[r²SCAN] Ga₂Mg (P6̄2m): unit-cell volume (9 atoms) = 164.9 Å³
[GGA-PBE] CsRb4Au5 (I4/m): unit-cell volume = 929.4 Å³, number of formula units Z = 2